formula & space group & theory & result \\
\hline
K4H3F & I4/mmm & r2SCAN+D3(BJ) & cell volume V 332.3 Å³; number of formula units Z 2 \\
SrCaTa$_2$O$_6$ & Imm2 & PET-OMAD-S (machine-learned potential) & cell volume V 251.0 Å³; number of atoms in the cell 20 \\